DFT results

Within r²SCAN+rVV10, barium chloride iodide in Pnma is found to have a computed least direct gap of 4.06 eV and a computed band gap with spin-orbit coupling of 3.83 eV.
Rb2SbBr5 in I4mm was studied in HSE, where its computed least direct gap equals 3.69 eV, its computed band gap with spin-orbit coupling equals 3.33 eV and its computed least direct gap with spin-orbit coupling equals 3.61 eV.
Within HSE, Ba3MnFe2O8 in P-3m1 is found to have a computed least direct gap of 2.60 eV.
(H3O)F in Pnma was studied in HSE, where its computed least direct gap equals 9.19 eV and its computed band gap with spin-orbit coupling equals 9.19 eV.
Ac2NCl3 in Ibam was studied in r²SCAN+rVV10, where its computed least direct gap equals 3.58 eV and its computed band gap with spin-orbit coupling equals 3.52 eV.
Within r²SCAN, irarsite (IrAsS) in P213 is found to have a computed least direct gap of 2.37 eV and a computed band gap with spin-orbit coupling of 1.81 eV.
lanthanum orthotantalate in C2/c was studied in HSE, where its computed least direct gap equals 5.87 eV, its computed band gap with spin-orbit coupling equals 5.69 eV and its computed least direct gap with spin-orbit coupling equals 5.87 eV.
VAs2O7 in P21 was studied in r²SCAN+U, where its computed least direct gap equals 1.44 eV.
Within HSE, Ba2SiSe4 in Pnma is found to have a computed least direct gap of 3.11 eV and a computed band gap with spin-orbit coupling of 3.06 eV.
Within HSE, C2H2N4O12 in P21/c is found to have a computed least direct gap of 5.89 eV and a computed band gap with spin-orbit coupling of 5.89 eV.
Within HSE, Cs2NaAsO4 in P21/m is found to have a computed least direct gap of 5.64 eV and a computed band gap with spin-orbit coupling of 5.62 eV.
Mg2ScTi3S8 in R-3m was studied in HSE, where its computed least direct gap equals 1.69 eV.
Within HSE, KLi6IrO6 in R-3m is found to have a computed least direct gap of 1.71 eV.
CaAl2(CO3)2(OH)4·4H2O in P-1 was studied in HSE, where its computed least direct gap equals 7.26 eV and its computed band gap with spin-orbit coupling equals 7.26 eV.
Within HSE, Cs2CN2 in Immm is found to have a computed least direct gap of 3.41 eV and a computed band gap with spin-orbit coupling of 3.41 eV.
Within HSE, Na2CoHfF8 in Cmmm is found to have a computed least direct gap of 5.05 eV and a computed band gap with spin-orbit coupling of 5.03 eV.
Within GW (G₀W₀@r²SCAN), Sr3GaN3 in P63/m is found to have a computed least direct gap of 1.53 eV, a quasiparticle weight at valence top of 0.71, a quasiparticle weight at conduction bottom of 0.78, a computed band gap with spin-orbit coupling of 1.43 eV and a computed least direct gap with spin-orbit coupling of 1.53 eV.
Within RPBE, LuCd4O(BO3)3 in Cm is found to have a computed least direct gap of 2.01 eV.
Rb2Y2PaS6 in C2/m was studied in HSE, where its computed least direct gap equals 1.99 eV.
FrRbAt2 in R-3m was studied in HSE, where its computed least direct gap equals 3.83 eV, its computed band gap with spin-orbit coupling equals 2.91 eV and its computed least direct gap with spin-orbit coupling equals 2.91 eV.
MnO(SeO4) in C2/c was studied in r²SCAN+U, where its computed least direct gap equals 0.89 eV.
Ba8P4OF2 in I4/mmm was studied in HSE, where its computed least direct gap equals 1.27 eV and its computed band gap with spin-orbit coupling equals 1.25 eV.
Within HSE, yttrium dititanate in P21 is found to have a computed least direct gap of 4.74 eV and a computed band gap with spin-orbit coupling of 4.74 eV.
needle-like strontium hafnium selenide was studied in HSE, where its computed least direct gap equals 1.77 eV, its computed band gap with spin-orbit coupling equals 1.56 eV and its computed least direct gap with spin-orbit coupling equals 1.56 eV.